Task: estimate the r2SCAN result for Ta₄Nb₅V [P4/mmm].
Answer: Fermi-level DOS projected onto Ta 5d orbitals (per eV per Ta atom) 1.05, Fermi-level DOS projected onto Nb 4d orbitals (per eV per Nb atom) 1.12 and Fermi-level DOS projected onto V 3d orbitals (per eV per V atom) 1.10

Q: What does r2SCAN+rVV10 give for La5As4Te [C2/m]?
A: The ΔH_f is -1.88 eV/atom.